DFT results

At the r2SCAN level, La₂ZnN₂ in I4/mmm shows a cell volume V (10 atoms) of 180.5 Å³. At the r²SCAN0 level, V₂C in Pbcn shows a cell volume V of 125.8 Å³, a number of atoms in the cell of 12 and a volume per atom of 10.48 Å³.